At the r2SCAN meta-GGA level, ordered AuInTe₀.₂₅Se₁.₇₅ (Pm) shows a cell volume (16 atoms) of 475.3 Å³ and a volume per atom of 29.71 Å³.
According to CHGNet 0.3.0 (machine-learned potential), BaZnOS (Cmcm) has a conventional cell volume (16 atoms) of 323.6 Å³.
At the r2SCAN+D4 level, ZnMoTeO₆ (P2₁2₁2) shows a unit cell volume (18 atoms) of 237.6 Å³.
At the r2SCAN+rVV10 level, germanium antimonide (P3̄m1) shows a unit cell volume (12 atoms) of 286.4 Å³ and a volume per atom of 23.87 Å³.